First-principles data

[DD-r2SCANH with spin-orbit coupling] LaHgAlSe4 [Ama2]: calculated VBM–CBM gap = 2.39 eV
[GW (G0W0 from PBE)] cubic Li₂S: calculated VBM–CBM gap = 5.00 eV
[PBEsol] orthorhombic B₂AlN₃ [Imm2]: calculated VBM–CBM gap = 2.88 eV
[QSGW] RbHSO4 [P1]: calculated VBM–CBM gap = 10.83 eV
[vdW-DF] orthorhombic Ag₅CoSn₂ [Pmm2]: calculated VBM–CBM gap = 0.00 eV
[HSE06@PBE] zinc-blende CdS [F-43m]: calculated VBM–CBM gap = 2.03 eV; vs lab value: band gap 2.42 eV (sphalerite, 298 K)
[r2SCAN+U] monoclinic NaAgCrF₆ [C2/c]: calculated VBM–CBM gap = 0.00 eV
[r2SCAN] inverse trirutile Mn₂TeO₆ [P4₂/mnm]: calculated VBM–CBM gap = 0.60 eV
[r2SCANh] cubic SrLu₂O₄ [Fd-3m]: calculated VBM–CBM gap = 4.66 eV
[r2SCAN] cubic La₄Bi₃Te [Pm-3m]: calculated VBM–CBM gap = 0.00 eV
[r2SCAN] Na4Sn3F10 [C2/c]: calculated VBM–CBM gap = 3.62 eV
[GLLB-SC] ZnTe, uniaxial strain ε = +1% along [111]: calculated VBM–CBM gap = 2.03 eV; vs lab value: unstrained ZnTe (zinc blende, F-43m): band gap 2.25 eV